Calculated properties

| formula | space group | functional | result |
|---|---|---|---|
| TeO3 (tellurium trioxide) | Pnma | DFT-r2SCAN | highest phonon frequency 889 cm-1; highest longitudinal phonon frequency at gamma 889 cm-1; mean phonon frequency 416 cm-1; Debye temperature of the mean phonon frequency 797 K; widest phonon gap 123 cm-1; zero point energy 77.3 meV/atom |
| Al2Te5 | C2/m | HISS+SOC | theoretical band gap 1.53 eV |